First-principles data

F-43m GaSb(110) on I-42d ZnSnSb2(110)
functional: HSE06 hybrid DFT
remark: not checked against measurements
valence band offset of the film with respect to the substrate: -0.08 eV
conduction band offset of the film with respect to the substrate: 0.21 eV

LaPdGaAl$_{2}$ in Imm2
functional: DFT-LDA
density of states within about 0.2 eV of the Fermi energy: 0.493 states/eV per atom

CsFeSiO$_{4}$ in Pmc2$_{1}$
functional: r2SCAN meta-GGA
decomposition energy ΔE$_{d}$ (compound minus competing phases): 29 meV/atom

Sr4AuN in I41/a
functional: r2SCAN meta-GGA
color coordinate L*: 65
a* (CIELAB colour): 5
colour coordinate b*: 3
chroma C*: 6

Hf3Mn4Si4 in Immm
functional: r2SCAN meta-GGA
absolute local spin moment on Mn including SOC: 2.79 μ_B

CaAgP in P2$_{1}$/m
functional: r2SCAN meta-GGA
average Bader volume per Ca atom: 13.4 Å³
average Bader volume per Ag atom: 20.4 Å³
average Bader volume per P atom: 26.1 Å³

ferroelectric LiNbO3 in R3c
functional: a model fitted to full electron-phonon transport (PBEsol, on bands fitted to HSE06's, with spin-orbit coupling)
optimal orientation-averaged n-type S²σ from a model fitted to full e-ph matrix elements: 9.2 μW/(cm K²)

CoSeO4·5H2O in P-1, (01-1) surface, ending in H (out of OH3) over H (out of OH), O, half a plane of O, H, H, half a plane of O, O (out of OH), SeH, OH2 (out of OH3) and H, from the bulk band edges
functional: HSE06 hybrid DFT
surface electron affinity (EA): 2.39 eV